First-principles data

KScH2As2O8 in C2/c was studied in BSE on r2SCAN, where its linear dichroism of the O K edge equals 5.76 Mb and its depth of the O K edge's first peak under the conduction band by the Bethe-Salpeter equation equals 2.6 eV.
SrZrO3 in Pnma was studied in BSE on r2SCAN, where its linear dichroism of the O K edge equals 1.45 Mb and its depth of the O K edge's first peak under the conduction band by the Bethe-Salpeter equation equals 0.4 eV.